DFT results

revPBE+D3(BJ) predicts that Rb2TeI6 in Fm-3m has a conventional cell volume (Z = 4) of 1558 Å³.

HSE gives CaZnSiGeN4 in I-4 a volume of the unit cell of 190.2 Å³ and a number of formula units Z of 2.

r²SCAN predicts that LiSc2SbO6 in Pmn2_1 has a cell volume V of 233.2 Å³ and a number of atoms in the cell of 20.

r²SCAN predicts that wurtzite AlAs has a unit cell volume of 91.81 Å³ and a number of formula units Z of 2.

PBEsol+D3(BJ) predicts that SOCl2 in P2_1/m has a cell volume of 179.1 Å³, a number of atoms in the cell of 8 and a volume per atom of 22.39 Å³.

non-SCC DFTB+LJ (tight binding) gives C7Si in P3m1 a unit cell volume (Z = 1) of 57.64 Å³.

mBEEF predicts that La3ScO in Pm-3m has a cell volume V (5 atoms) of 132.7 Å³.

HSE predicts that RbAlBiH in R3m has a unit cell volume (hexagonal axes) of 350.0 Å³ and a number of formula units Z of 3.